Simulation summary

At the r²SCAN level, Li6Zr6HCl18 (P1) shows an atomic volume of 21.2 Å³ per atom.

At the r²SCAN level, Zr3N (R-3c) shows an atomic volume of 18.2 Å³ per atom.

According to r²SCAN, K2SrCdCl6 (Fm-3m) has an atomic volume of 31.6 Å³ per atom.

According to r²SCAN, AlB2N3 (I-4m2) has an atomic volume of 7.3 Å³ per atom.

At the BLYP level, Ba2LaTaO6 (R-3) shows an atomic volume of 17.1 Å³ per atom.

According to MACE-MPA-0 (machine-learned potential), MoWRh2Co4 (Amm2) has an atomic volume of 12.7 Å³ per atom.

According to r²SCAN, a random solid solution of CaLu0.25Al1.75O4 (Pnma) has an atomic volume of 9.9 Å³ per atom.

At the r²SCAN level, Y2Ru5InB2 (P4/mbm) shows an atomic volume of 14.7 Å³ per atom.

At the r2SCAN+rVV10 level, LiScZrON2 (Imm2) shows an atomic volume of 11.2 Å³ per atom.

At the r²SCAN level, Y3RhPt2AlSn2 (Amm2) shows an atomic volume of 20.8 Å³ per atom.

At the r²SCAN level, Y2CuZn3Ga4 (P-4m2) shows an atomic volume of 17.6 Å³ per atom.

According to r²SCAN, Y2MgSn2 (P4/mbm) has an atomic volume of 26.4 Å³ per atom.

At the PET-OMat-S (machine-learned potential) level, MoCo4Al5 (P4/mmm) ((001)-plane biaxial strain: +2.4%) shows an atomic volume of 12.6 Å³ per atom.

According to r²SCAN, CrAu4 (I4/m) has an atomic volume of 17.1 Å³ per atom.

At the r²SCAN level, Ba8Ag (I4/mmm) shows an atomic volume of 57.0 Å³ per atom.

According to r²SCAN, Zr2Mo2Si (P4/nmm) has an atomic volume of 17.7 Å³ per atom.

According to PET-MAD-S 1.6 (machine-learned potential), MgHg2Zn3S6 (Pmm2) (external pressure of 2 GPa) has an atomic volume of 21.5 Å³ per atom.

According to rVV10, CS2 (Pna21) (external pressure of 1.5 GPa) has an atomic volume of 22.5 Å³ per atom.

At the r²SCAN level, MgZnPtO4 (Imma) shows an atomic volume of 11.0 Å³ per atom.

At the PBEsol level, CoNi2Ge (P4/mmm) shows an atomic volume of 10.9 Å³ per atom.

According to r2SCAN+U, double perovskite Ba2CoReO6 has an atomic volume of 13.3 Å³ per atom.

At the r²SCAN level, W3Mo3Al2 (R32) shows an atomic volume of 15.2 Å³ per atom.

According to r²SCAN, La3PdGe2 (Pnma) has an atomic volume of 27.5 Å³ per atom.

According to PET-MAD-S 1.6 (machine-learned potential), Be2Zn2Se3Te (R3m) has an atomic volume of 21.3 Å³ per atom.